Computed values

NaCl(100) [Fm-3m]/BaTiO3(100) [P4mm]
functional: r2SCAN+rVV10
interfacial work of separation: 1.13 J/m²
closest atomic contact across the interface: 2.50 Å
interfacial dipole energy: -0.0876 eV

MgIrZn2 in I-4m2, Au substituting for Mg, 1 in 9
functional: vdW-DF2
density of electronic states g(E) within roughly 0.4 eV on either side of the Fermi level: 0.418 states/eV per atom